weberite-type Ca<sub>2</sub>Sb<sub>2</sub>O<sub>7</sub>, interstitial H atom, under the most favorable growth conditions for the defect
functional: r2SCAN with HSE06 band edges
remark: further charges may be stable
formation energy with Fermi level at valence band top (charge +1): -2.01 eV

Ir<sub>2</sub>Nd<sub>5</sub> (C2/c)
functional: DFT (r2SCAN)
elastic constant (C46): 0.5 GPa

Fm-3m LiF(100) on Pa-3 PtP2(100)
functional: r2SCAN+rVV10
work of separation: 0.278 J/m²
shortest distance across: 2.82 Å
interface dipole: -0.452 eV

ScHf2Al9 (P4/mmm)
functional: DFT (r2SCAN)
absorption of a small sphere in water (400 to 700 nm): 13 μm²/μm³
absorption of a small sphere in water (700 to 1350 nm): 6.4 μm²/μm³

BeLiN (P2<sub>1</sub>/c)
functional: DFT (r2SCAN)
field gradient Vzz (Li): 0.22 ×10²¹ V/m²
field gradient's asymmetry (Li): 0.84
quadrupole coupling size (Li): 0.210 MHz
highest NQR line (Li): 0.117 MHz
field gradient Vzz (Be): 1.19 ×10²¹ V/m²
field gradient's asymmetry (Be): 0.22

SrMg2H6 (P4/mmm), at 12 GPa
functional: N12
lowest optical phonon at the zone centre (negative if imaginary): 194.4 cm⁻¹
mean electronic relative permittivity: 3.801
long-wavelength refractive index (mean over directions): 1.950
birefringence (extraordinary less ordinary index): -0.147

Zn<sub>3</sub>KRbTe<sub>4</sub> (Ima2), (100) face
functional: r2SCAN+rVV10
surface energy: 0.30 J/m²

GaInZnSe<sub>4</sub> (I-4)
functional: BEEF-vdW
computed smallest direct gap: 0.940 eV

Cr<sub>5</sub>B<sub>3</sub>(001) [I4/mcm] on a Ru<sub>4</sub>Si<sub>3</sub>(001) [Pnma] substrate
functional: r2SCAN+rVV10
work of separation: 5.23 J/m²
shortest distance across: 2.30 Å
contact potential: -0.09 eV

TaBiSe<sub>4</sub> (I4<sub>1</sub>/a)
functional: r2SCAN+D3(BJ)-ATM
volume: 27.3 Å³ per atom

In<sub>2</sub>Sc<sub>2</sub>S (R-3m)
functional: hybrid DFT (HSE06)
elastic constant C33: 156.6 GPa
elastic constant C44: 19.98 GPa
Poisson's ratio (Hill average): 0.315
longitudinal speed of sound in a polycrystal: 4.555 km/s
transverse speed of sound in a polycrystal: 2.367 km/s
elastic Debye temperature: 279.4 K

Cu<sub>2</sub>Ni<sub>3</sub>Ru (P3m1), (11-20) face, film 7.6 angstroms in thickness
functional: BEEF-vdW
magnetic moment: 0.32 μB per atom

RbKAgRhH6 (P3m1)
functional: DFT (r2SCAN)
electron effective mass: 0.70 electron masses

LaHPo (P-6m2), Mg substitutional on La
functional: r2SCAN with HSE06 band edges
transition level above valence band (+1/-1): 1.12 eV
transition level below conduction band (+1/-1): 1.12 eV

PdMg<sub>4</sub>Ca (Pmma)
functional: DFT (r2SCAN)
nearest neighbours (Mg–Pd): 2.67 Å
nearest neighbours (Ca–Pd): 3.02 Å

ReTlLi<sub>2</sub>Br<sub>8</sub> (P-1)
functional: r2SCAN+rVV10 shifted to the HSE06 gap
refractive index at 589 nm (at 3° from c): 0.97
refractive index at 589 nm (at 27° from b): 2.32
refractive index at 589 nm (at 29° from a): 2.78

BaSi<sub>4</sub>O<sub>9</sub> (P-6c2)
functional: DFT (r2SCAN)
remark: without LO-TO splitting
highest zone-center phonon: 1177 cm⁻¹

NiFe<sub>2</sub>Si (Imm2)
functional: hybrid DFT (HSE06)
computed band gap: 0.00 eV

CoCaBaN<sub>2</sub> (C2/m)
functional: r2SCAN and HSE06
highest polar longitudinal frequency: 734 cm-1

Nb<sub>2</sub>PbO<sub>6</sub> (C2/m), +3% (001) biaxial strain
functional: MACE-MPA-0 (machine-learned potential)
lowest optical phonon at the zone centre (negative if imaginary): 48.18 cm⁻¹

CuPt<sub>6</sub>Pd (P4/mmm)
functional: DFT (r2SCAN)
states at Fermi level with spin-orbit coupling: 1.04 per eV per atom

SnAu<sub>2</sub>BaS<sub>4</sub> (C222<sub>1</sub>)
functional: r2SCAN and r2SCAN+rVV10
refractive indices for light polarised (along a): 2.816
refractive indices for light polarised (along b): 2.412
refractive indices for light polarised (along c): 2.613

Ba2Cu5Zn12 (R-3m)
functional: DFT (r2SCAN)
states at the Fermi level per eV per atom of its element (Ba 5d): 0.82
states at the Fermi level per eV per atom of its element (Cu 3d): 0.073
states at the Fermi level per eV per atom of its element (Zn 3d): 0.007

CdRh<sub>2</sub>La<sub>2</sub> (P4/mbm)
functional: DFT (r2SCAN)
elastic constant (C11): 96.5 GPa
elastic constant (C12): 68.3 GPa
elastic constant (C13): 71.1 GPa
elastic constant (C33): 118 GPa
elastic constant (C44): 23.5 GPa
elastic constant (C66): 26.0 GPa

Zn2Ga8Sn (Cmmm)
functional: DFT (r2SCAN)
electrons per atom (filled shells, Zn 3d): 9.9
band centre from the Fermi level (filled shells, Zn 3d): -7.75 eV
electrons per atom (filled shells, Ga 4s): 1.2
band centre from the Fermi level (filled shells, Ga 4s): -6.11 eV
electrons per atom (filled shells, Ga 4p): 2.1
band centre from the Fermi level (filled shells, Ga 4p): -3.75 eV

Co<sub>2</sub>MnGa<sub>0.75</sub>Sb<sub>0.25</sub> (Fm-3m), configurationally random alloy
functional: DFT (r2SCAN)
volume: 11.9 Å³ per atom

CuPrSb<sub>2</sub> (P4/nmm), (001) face, outermost layer a half-occupied layer of Sb, subsurface Pr
functional: DFT (r2SCAN)
work function: 4.87 eV

Nowotny–Juza ZnLiAs, pressurized to 1.5 GPa
functional: DFT-PBEsol
lowest optical phonon at the zone centre (negative if imaginary): 191.6 cm⁻¹
birefringence (extraordinary less ordinary index): 0.000

GaCoF<sub>5</sub> (C2/c)
functional: r2SCAN+U
energy above hull: 57 meV/atom
density: 4.39 g/cm³

YIn3N4 (Pm-3m), C substituting for N (next to 6 In), 25% C
functional: DFT (r2SCAN)
density of states within about 0.4 eV of the Fermi level: 0.362 states/eV per atom

Ga<sub>2</sub>IrMgBa (P4/mmm)
functional: DFT (r2SCAN)
interband ε2 (3 eV): 18
interband ε2 (5 eV): 6.5

K2PbVCl6 (P-1)
functional: r2SCAN+U+rVV10 shifted to the HSE06 gap
refractive index at 589 nm (at 33° from a): 1.84
refractive index at 589 nm (along b): 1.85
refractive index at 589 nm (nearly perpendicular to the ab plane): 1.87